- P-3m1 Sb2Te(0001) on R-3m Ba2NF(10-11): r²SCAN+rVV10 (remark: this method failed a lab check: work of separation) W_sep 0.527 J m-2